First-principles data

Task: estimate the HSE06@PBE result for B1 BaS (pressure: 1.5 GPa).
Answer: calculated energy band gap 3.0 eV
When BaS (NaCl structure, Fm-3m) at ambient pressure is measured, the band gap is 3.81 eV (2 K, indirect, X-Gamma).